First-principles data

Pb2CrO7Te in #14 by r2SCAN meta-GGA => main component V_zz of the EFG tensor at Cr 0.94 ×10²¹ V/m², Cr quadrupolar asymmetry parameter η_Q 0.48, magnitude of C_Q(Cr) 3.42 MHz, highest nuclear quadrupole resonance frequency of chromium 1.78 MHz, main component V_zz of the EFG tensor at Te -48.5 ×10²¹ V/m², Te quadrupolar asymmetry parameter η_Q 0.10
AgNdP4O12 in #14 by r2SCAN meta-GGA => main component V_zz of the EFG tensor at Ag 4.21 ×10²¹ V/m², Ag quadrupolar asymmetry parameter η_Q 0.38